{"compound": "Pt10ZnTiP2", "space_group": "I4/mmm, tetragonal", "method": "r²SCAN", "cell volume (Z = 2) [Å³]": 422.7}
{"compound": "Ga5Bi2AsSb2", "space_group": "I-4m2", "method": "MS1", "cell volume [Å³]": 578.6, "number of atoms in the cell": 20}
{"compound": "fluorite-type platinum dialuminide", "space_group": "Fm-3m, cubic", "method": "r²SCAN", "cell volume [Å³]": 205.8, "number of formula units Z": 4}
{"compound": "In4As3P", "space_group": "P-43m, cubic", "method": "MACE-MPA-0 (machine-learned potential)", "cell volume [Å³]": 231.0, "number of formula units Z": 1}
{"compound": "C7H8Te", "space_group": "P21, monoclinic", "method": "rVV10", "cell volume (Z = 2) [Å³]": 356.9}
{"compound": "Ti3Cd2O8", "space_group": "R-3m, rhombohedral", "method": "MACE-MPA-0 (machine-learned potential)", "cell volume (hexagonal axes) [Å³]": 517.7, "number of atoms in the cell": 39}
{"compound": "GaAgV4C2", "space_group": "P-6m2, hexagonal", "method": "MACE-MPA-0 (machine-learned potential)", "cell volume [Å³]": 99.88, "number of atoms in the cell": 8}
{"compound": "AlGa2P2As", "space_group": "P3m1, trigonal", "method": "SevenNet-0 (machine-learned potential)", "cell volume (6 atoms) [Å³]": 129.9}
{"compound": "carbon tetrafluoride", "space_group": "I-43m, cubic", "method": "r2SCAN+rVV10", "cell volume (Z = 2) [Å³]": 131.7}
{"compound": "ZrYC2", "space_group": "P4/mmm, tetragonal", "method": "DFT-LDA", "cell volume [Å³]": 54.87, "number of atoms in the cell": 4}
{"compound": "MgBaSiS4", "space_group": "P-42m, tetragonal", "method": "r2SCAN+rVV10", "cell volume (14 atoms) [Å³]": 358.3, "volume per atom [Å³]": 25.59}
{"compound": "antimony sulfide", "space_group": "Fdd2, orthorhombic", "method": "HSE", "cell volume [Å³]": 1240, "number of atoms in the cell": 40, "volume per atom [Å³]": 31.00}
{"compound": "hafnium silicate", "space_group": "P2, monoclinic", "method": "MACE-MPA-0 (machine-learned potential)", "cell volume (18 atoms) [Å³]": 303.4}
{"compound": "ReTa3Sb12O32", "space_group": "P1, triclinic", "method": "r²SCAN", "cell volume (Z = 1) [Å³]": 638.9}
{"compound": "silicon", "method": "GGA-PBEsol", "cell volume (8 atoms) [Å³]": 160.7}
{"compound": "AgSe3", "space_group": "Im-3m, cubic", "method": "MACE-MPA-0 (machine-learned potential)", "cell volume [Å³]": 174.8, "number of formula units Z": 2}
{"compound": "AlPt6Ba2Si", "space_group": "R-3m, rhombohedral", "method": "r²SCAN", "cell volume (hexagonal axes, 30 atoms) [Å³]": 640.8}
{"compound": "Sc2SiCl2", "space_group": "P-3m1, trigonal", "method": "r2SCAN+rVV10", "cell volume (5 atoms) [Å³]": 110.3}
{"compound": "Ba3BN3", "space_group": "Cmcm, orthorhombic", "method": "r²SCAN", "cell volume [Å³]": 588.6, "number of atoms in the cell": 28, "volume per atom [Å³]": 21.02}
{"compound": "Fe2Ge3", "space_group": "P-4c2, tetragonal", "method": "HSE06+D3", "cell volume [Å³]": 279.6, "number of atoms in the cell": 20}
{"compound": "CoMgY2O6", "space_group": "P21/c, monoclinic", "method": "r2SCAN+U", "cell volume [Å³]": 214.2, "number of atoms in the cell": 20}
{"compound": "Ge8AsTe", "space_group": "Cmc21", "method": "r2SCAN+D4", "cell volume [Å³]": 2008, "number of formula units Z": 8}
{"compound": "MnVF6", "space_group": "P21/c", "method": "r²SCAN", "cell volume (16 atoms) [Å³]": 212.3, "volume per atom [Å³]": 13.27}
{"compound": "Ba3Bi4", "space_group": "P213", "method": "r2SCAN+rVV10", "cell volume [Å³]": 1165, "number of atoms in the cell": 28}
{"compound": "Be3Ru2Sc", "space_group": "P6/mmm, hexagonal", "method": "GGA-PBE", "cell volume (Z = 1) [Å³]": 76.74, "volume per atom [Å³]": 12.79}
{"compound": "CoNiO2", "space_group": "R-3m, rhombohedral", "method": "rigid-ion Morse (force field)", "cell volume (hexagonal axes, 12 atoms) [Å³]": 158.6}
{"compound": "CeNa2CsBr6", "space_group": "R3, rhombohedral", "method": "r2SCAN+U", "cell volume (hexagonal axes, Z = 3) [Å³]": 1080, "volume per atom [Å³]": 36.00}
{"compound": "SnWSe4", "space_group": "P3m1, trigonal", "method": "rVV10", "cell volume (Z = 1) [Å³]": 148.0, "volume per atom [Å³]": 24.67}
{"compound": "FeMg3O4", "space_group": "C2/m, monoclinic", "method": "r2SCAN+U", "cell volume (Z = 4) [Å³]": 305.9}
{"compound": "Cu2Nb", "space_group": "P6/mmm, hexagonal", "method": "AM05+SOC", "cell volume [Å³]": 39.87, "number of formula units Z": 1}
{"compound": "LiLuO2", "space_group": "I41/amd", "method": "GGA-PBEsol", "cell volume (16 atoms) [Å³]": 187.8, "volume per atom [Å³]": 11.74}
{"compound": "Ge2SeTe", "space_group": "R3m", "method": "rev-vdW-DF2", "cell volume (hexagonal axes) [Å³]": 322.1, "number of formula units Z": 3}